{"compound": "orthorhombic UBC", "space_group": "Pnma", "method": "r²SCAN", "magnetic moment per formula unit [μB]": 0.00}